DFT results

crystal, symmetry, system, theory, cleaving energy [J/m²]
tetragonal BiOCl, "P4/nmm, no. 129", "2D slab, number of layers: 2", PBE+D4, 0.4